Computed values

compound  symmetry  functional  result
NaTl2NiF6  #225  PBE+U  unit cell volume 594.4 Å³; number of formula units Z 4; volume per atom 14.86 Å³
RbCs5P2  #156  DFT-PBEsol  unit cell volume 342.4 Å³; number of formula units Z 1